With r2SCAN, we obtain for RhRuS4 (P21/c) an average volume of rhodium atoms by Bader partitioning of 14.2 Å3, an average volume of ruthenium atoms by Bader partitioning of 13.7 Å3 and an average volume of sulfur atoms by Bader partitioning of 15.9 Å3.
With r2SCAN+U, we obtain for FeF3 (Fd-3m) an average volume of iron atoms by Bader partitioning of 7.2 Å3 and an average volume of fluorine atoms by Bader partitioning of 14.8 Å3.
Calculations on Sc4RuInGa2 (R-3m) with r2SCAN yield an average volume of scandium atoms by Bader partitioning of 11.7 Å3, an average volume of ruthenium atoms by Bader partitioning of 28.0 Å3, an average volume of indium atoms by Bader partitioning of 28.4 Å3 and an average volume of gallium atoms by Bader partitioning of 24.0 Å3.
Calculations on Rb3HoTm2O6 (C2/m) with r2SCAN yield an average volume of rubidium atoms by Bader partitioning of 22.3 Å3, an average volume of holmium atoms by Bader partitioning of 13.4 Å3, an average volume of thulium atoms by Bader partitioning of 12.7 Å3 and an average volume of oxygen atoms by Bader partitioning of 15.4 Å3.
Calculations on K2CdSn (Cmcm) with r2SCAN yield an average volume of potassium atoms by Bader partitioning of 26.4 Å3, an average volume of cadmium atoms by Bader partitioning of 40.5 Å3 and an average volume of tin atoms by Bader partitioning of 58.1 Å3.
Calculations on Sc3NbCo4 (I4/mmm) with r2SCAN yield an average volume of scandium atoms by Bader partitioning of 10.5 Å3, an average volume of niobium atoms by Bader partitioning of 15.5 Å3 and an average volume of cobalt atoms by Bader partitioning of 18.7 Å3.
With r2SCAN, we obtain for CuHgPO4 (C2/m) an average volume of copper atoms by Bader partitioning of 10.6 Å3, an average volume of mercury atoms by Bader partitioning of 24.9 Å3, an average volume of phosphorus atoms by Bader partitioning of 2.9 Å3 and an average volume of oxygen atoms by Bader partitioning of 14.5 Å3.
Calculations on Mg8InGa2 (P-1) with r2SCAN yield an average volume of magnesium atoms by Bader partitioning of 11.5 Å3, an average volume of indium atoms by Bader partitioning of 47.4 Å3 and an average volume of gallium atoms by Bader partitioning of 45.8 Å3.
Calculations on NpCl2F5 (P-1) with r2SCAN+rVV10 yield an average volume of neptunium atoms by Bader partitioning of 15.3 Å3, an average volume of chlorine atoms by Bader partitioning of 27.4 Å3 and an average volume of fluorine atoms by Bader partitioning of 15.9 Å3.
Calculations on Ag3SF (P21/c) with r2SCAN yield an average volume of silver atoms by Bader partitioning of 18.0 Å3, an average volume of sulfur atoms by Bader partitioning of 19.8 Å3 and an average volume of fluorine atoms by Bader partitioning of 12.5 Å3.
Calculations on CaGa2P2 (R-3m) with r2SCAN yield an average volume of calcium atoms by Bader partitioning of 13.5 Å3, an average volume of gallium atoms by Bader partitioning of 17.4 Å3 and an average volume of phosphorus atoms by Bader partitioning of 28.3 Å3.
With r2SCAN, we obtain for Cu2Mg11O13 (C2/m) an average volume of copper atoms by Bader partitioning of 9.0 Å3, an average volume of magnesium atoms by Bader partitioning of 4.5 Å3 and an average volume of oxygen atoms by Bader partitioning of 13.6 Å3.
Calculations on LaScAl (P4/nmm) with r2SCAN yield an average volume of lanthanum atoms by Bader partitioning of 32.9 Å3, an average volume of scandium atoms by Bader partitioning of 15.4 Å3 and an average volume of aluminum atoms by Bader partitioning of 31.1 Å3.
Calculations on Sr2Te2S5 (P-1) with r2SCAN+rVV10 yield an average volume of strontium atoms by Bader partitioning of 19.2 Å3, an average volume of tellurium atoms by Bader partitioning of 29.1 Å3 and an average volume of sulfur atoms by Bader partitioning of 30.0 Å3.
Calculations on TlAgTiTe3 (P21/m) with r2SCAN+rVV10 yield an average volume of thallium atoms by Bader partitioning of 29.9 Å3, an average volume of silver atoms by Bader partitioning of 20.1 Å3, an average volume of titanium atoms by Bader partitioning of 11.2 Å3 and an average volume of tellurium atoms by Bader partitioning of 35.5 Å3.
Calculations on Sr3Ge4Si2 (C2/m) with r2SCAN yield an average volume of strontium atoms by Bader partitioning of 20.1 Å3, an average volume of germanium atoms by Bader partitioning of 28.6 Å3 and an average volume of silicon atoms by Bader partitioning of 25.6 Å3.
Calculations on C4H11NO4 (P21) with r2SCAN+rVV10 yield an average volume of carbon atoms by Bader partitioning of 6.6 Å3, an average volume of hydrogen atoms by Bader partitioning of 3.9 Å3, an average volume of oxygen atoms by Bader partitioning of 16.3 Å3 and an average volume of nitrogen atoms by Bader partitioning of 12.9 Å3.
Calculations on RhPd5Pt4 (C2/m) with r2SCAN yield an average volume of rhodium atoms by Bader partitioning of 13.9 Å3, an average volume of palladium atoms by Bader partitioning of 14.4 Å3 and an average volume of platinum atoms by Bader partitioning of 16.1 Å3.
With r2SCAN+U+rVV10, we obtain for SnVF2 (C2/m) an average volume of tin atoms by Bader partitioning of 35.6 Å3, an average volume of vanadium atoms by Bader partitioning of 10.9 Å3 and an average volume of fluorine atoms by Bader partitioning of 14.3 Å3.
Calculations on SrAg4Au2 (Cmmm) with r2SCAN yield an average volume of strontium atoms by Bader partitioning of 18.8 Å3, an average volume of silver atoms by Bader partitioning of 18.9 Å3 and an average volume of gold atoms by Bader partitioning of 26.4 Å3.
Calculations on BaSr2Fe2N4 (Immm) with r2SCAN yield an average volume of barium atoms by Bader partitioning of 27.2 Å3, an average volume of strontium atoms by Bader partitioning of 18.5 Å3, an average volume of iron atoms by Bader partitioning of 17.2 Å3 and an average volume of nitrogen atoms by Bader partitioning of 17.5 Å3.
Calculations on CsCl-type KI with r2SCAN+rVV10 yield an average volume of potassium atoms by Bader partitioning of 22.9 Å3 and an average volume of iodine atoms by Bader partitioning of 53.3 Å3.
With r2SCAN+U, we obtain for Rb4CaPu3O8 (R-3m) an average volume of rubidium atoms by Bader partitioning of 23.9 Å3, an average volume of calcium atoms by Bader partitioning of 12.5 Å3, an average volume of plutonium atoms by Bader partitioning of 18.1 Å3 and an average volume of oxygen atoms by Bader partitioning of 15.8 Å3.
With r2SCAN+rVV10, we obtain for AsN (Cm) an average volume of arsenic atoms by Bader partitioning of 28.0 Å3 and an average volume of nitrogen atoms by Bader partitioning of 18.7 Å3.